Simulation summary

| Crystal | Symmetry | Functional | Result |
|---|---|---|---|
| YSi/c-BN(110) Schottky contact | - | DFT-r2SCAN | interface energy 2.60 J/m^2 |
| cubic Laves phase DyMn2 | - | DFT-r2SCAN | distance between nearest manganese atoms 2.76 Å; shortest Dy–Mn distance 3.24 Å |
| BaCO3(001) on top of Cu2O(111) | - | r2SCAN+rVV10 | ideal work of separation 0.768 J/m^2; minimum interfacial distance 1.88 Å; interface dipole (ID) -3.04 eV |
| Ti2MnCoPt2Ga2 | P-4m2 | DFT-r2SCAN | principal component of the electric field gradient at the cobalt site 0.49 ×10²¹ V/m²; asymmetry parameter of the electric field gradient at Co 0.00; Co quadrupolar coupling magnitude 4.93 MHz; highest zero-field quadrupole resonance frequency of the Co nuclei 1.06 MHz |